DFT results

According to r²SCAN, Ga3Fe2 (P-3m1) (remark: the magnetic order is undecided) has a largest atomic moment of 2.45 μB, a magnetisation of 0.00 T, a size of the spin polarisation at Fermi level of 0.00 % and a lead of parallel spins over the best other order of -1 meV per magnetic atom.

According to r²SCAN, CuNi2Mo (Pmmn) (remark: the magnetic order is undecided) has a largest atomic moment of 0.15 μB, a magnetisation of 0.11 T, a size of the spin polarisation at Fermi level of 5 % and a lead of parallel spins over the best other order of 1 meV per magnetic atom.